At the r²SCAN level, Hf₅ZrZn₆ (Cmmm) shows a net moment per formula unit of 0.00 μB.
At the r²SCAN level, HfTi₂Cr₃Ge₃ (Amm2) shows a total magnetic moment per formula unit of 5.53 μB.
According to HSE06, Er₂ScInO (P4/mmm) (remark: another spin order may be lower) has a magnetic moment per formula unit of 6.44 μB.
At the N12 level, CuTa₂O₆ (copper(II) tantalate) (Imm2) (remark: other calculations of this phase find no net moment) shows a net moment of 1.00 μB/formula unit.
According to r²SCAN, CaYAl6 (P4/mmm) has a total magnetic moment per formula unit of 0.00 μB.
According to SCAN, Zr₂TaRuO₈ (Imm2) (remark: another spin order may be lower) has a total magnetic moment of 1.00 μB per formula unit.
According to r²SCAN, BaIrAs (P2₁3) has a total magnetic moment per formula unit of 0.00 μB.
At the r²SCAN level, Pb₃Cu₈O₁₆ (P-4) shows a net magnetic moment of 0.00 μB/formula unit.
At the r²SCAN level, VMnFeMg (F-43m) (remark: doubtful; another spin order may be lower) shows a total magnetic moment of 3.93 μB per formula unit.
According to r²SCAN, ZnIn₂SnSb₄ (I-42m) has a total spin moment of 0.00 μB/formula unit.
According to r²SCAN+rVV10, Cd₂In₃Mo₂S₄ (P-3m1) has a magnetic moment of 0.00 μB/formula unit.
According to r²SCAN, Sm₂Cu₂Cd (P4/mbm) (remark: 4f moments left out) has a total magnetic moment of 0.00 μB per formula unit.
At the r²SCAN+U level, K₂AgMnCl₆ (I4/m) shows a total magnetic moment per formula unit of 4.0 μB.
According to r²SCAN+U, CoMnO₂ (Pmn2₁) has a net magnetic moment of 0.00 μB per formula unit.
At the r²SCAN level, ScRuSi (Pnma) shows a magnetic moment per formula unit of 0.00 μB.
At the r²SCAN+U level, Sr₄Fe₄O₁₁ (I4/mmm) shows a total spin moment of 0.00 μB/formula unit.
At the r²SCAN level, HgW₂Se₂S₂ (R-3m) shows a magnetic moment of 0.00 μB/formula unit.
At the HSE06 level, K₃NO₄ (potassium orthonitrate) (Pnma) shows a net magnetic moment of 0.00 μB per formula unit.
At the HSE06 level, CuZn₃InS₅ (C222₁) shows a total spin moment of 0.00 μB/formula unit.
According to GGA-PBE, Ca₂CoSnO₆ (P2₁/c) has a magnetic moment of 0.00 μB/formula unit.
According to r²SCAN, Sr₁₆Bi₇PdPtSc₇O₄₈ (P-1) has a magnetic moment of 0.00 μB/formula unit.
According to r²SCAN, BaRe₂Si₂ (I4/mmm) has a total spin moment per formula unit of 0.00 μB.
At the r²SCAN level, Ti₃CuN (Cmcm) shows a magnetic moment of 0.00 μB/formula unit.
According to r²SCAN, Mg₂VO₄ (I4₁/amd) (remark: the magnetic order is undecided) has a magnetic moment of 1.00 μB per formula unit.
According to r²SCAN, Ba₂CaLaRu₂Ta₂O₁₂ (P4₂/nnm) (remark: the magnetic order is undecided) has a total spin moment of 1.0 μB per formula unit.
At the r²SCAN level, CuZr3S6 (R-3) shows a net magnetic moment of 0.00 μB/formula unit.
At the r²SCAN+U level, FeO (iron(II) oxide) (Immm) (remark: the magnetic order is undecided) shows a net magnetic moment of 0.00 μB per formula unit.
At the r²SCAN level, InS (indium monosulfide) (I4/mmm) shows a total magnetic moment of 0.00 μB/formula unit.
At the r²SCAN+rVV10 level, Rb₂KAg₃P₂ (R-3m) shows a total magnetic moment of 0.00 μB/formula unit.
According to r²SCAN, CaMg2Ag2Ge3 (P-4m2) has a total spin moment of 0.00 μB per formula unit.
At the r²SCAN level, MnPdH3 (C2/c) shows a net moment of 0.00 μB/formula unit.
At the HSE06 level, CrNb₂CN₂ (I4/mmm) (remark: another spin order may be lower) shows a net magnetic moment of 1.84 μB/formula unit.